KLa3P2S2 [R-3m, rhombohedral] by r2SCAN+rVV10 -> magnetic moment per formula unit 0.00 μB
BaLuF5 [C2/c, monoclinic] by DFT (PBE) -> net moment per formula unit 0.00 μB
eta-carbide W3Fe3C by revTPSS -> magnetic moment per formula unit 0.00 μB
TiOCl (titanium(III) oxychloride) [Pmmn, orthorhombic] by optB86b-vdW -> total spin moment 0.00 μB per formula unit
IrNi [P-3m1, trigonal] by LDA (VWN) (remark: doubtful) -> total spin moment 0.00 μB per formula unit
CaPuO4 [R-3m, rhombohedral] by r2SCAN meta-GGA -> magnetic moment 2.00 μB per formula unit
PrCo2Si2 [I4/mmm, tetragonal] by MS-PBEl -> magnetic moment per formula unit 0.23 μB
TiFe4Ga [F-43m, cubic] by r2SCAN meta-GGA -> total magnetic moment 7.2 μB per formula unit
cubic double perovskite Ba2LuBiO6 by r2SCAN meta-GGA -> total spin moment per formula unit 0.00 μB
Pa2CCl2 [R-3m, rhombohedral] by r2SCAN+rVV10 -> net moment 0.00 μB/formula unit
ZnMnF4 [P2/c] by r2SCAN+U -> magnetic moment 0.00 μB/formula unit
FeMnSe3 [P21/m, monoclinic] by AM05 (remark: another spin order may be lower) -> total magnetic moment 4.04 μB/formula unit
Sc3AlB4 [Pmmm, orthorhombic] by DFT (PBEsol) -> total spin moment 0.00 μB/formula unit
tetragonal triiron boride [I-4, tetragonal] by r2SCAN meta-GGA -> total magnetic moment per formula unit 7.3 μB
LiSi8 [Cm] by r2SCAN meta-GGA -> net moment 0.00 μB/formula unit
In4TeSe3 [R3m, rhombohedral] by r2SCAN+rVV10 -> total magnetic moment 0.00 μB per formula unit